Calculations on CuZnBr4 (space group I-4) with r2SCAN+rVV10 yield an effective density of valence states at 300 K of 2.8e+20 per cm³, a distance to the next valence band of its spin of 0.00 eV and a distance to the valence top of the other spin of 0.00 eV.

With DFT-r2SCAN, we obtain for Pd2 Si1 Y1 (space group Pnma, orthorhombic) a resistivity rise at 300 K of 0.36 % per K, a resistivity at 77 K of 11 μΩ cm, a resistivity of 8nm wire along best of three axes at 300 K of 67 μΩ cm, a current weighted mean free path at 300 K of 5.3 nm, a Drude lifetime at 300 K of 13 fs and an electronic thermal conductivity by Wiedemann Franz at 300 K of 11 W/(m K).

With DFT-HSE06, we obtain for the Cd2 S1 Te1(102) surface (space group I-42d, tetragonal) (Cd-terminated, with Cd2Te2S2 beneath, from the bulk band edges) a surface electron affinity of 4.39 eV.

Calculations on Ir1 O6 Rh1 Sr1 (space group P312, trigonal) with DFT-r2SCAN yield a density of states within about 0.2 eV of the Fermi level of 0.460 states/eV per atom, a spin polarisation near the Fermi level of 78.08 %, an elastic constant C11 of 147.5 GPa, an elastic constant C12 of 197.8 GPa, an elastic constant C13 of 62.94 GPa and an elastic constant C33 of 97.11 GPa.

Calculations on a free-standing 2D crystal of germanium monophosphide (GeP) (space group R3m, rhombohedral) (3L) with r2SCAN+D3(BJ) yield a cleavage energy of 0.32 J/m².

With DFT-r2SCAN, we obtain for Ag9 Pd2 Pt1 (space group P4/mmm, tetragonal) a states at the Fermi level of 0.29 per eV per atom.

With DFT-PBEsol, we obtain for Cu1 Mo1 Ni2 (space group Pmm2, orthorhombic) a theoretical band gap of 0.00 eV.

Calculations on Bi2 O6 Sn1 Sr1 (space group R3, rhombohedral) (under biaxial strain of -2.4% in the (10-10) plane, other dimensions fixed) with DFT-PBEsol (remark: doubtful) yield an electron effective mass of 0.99 electron masses.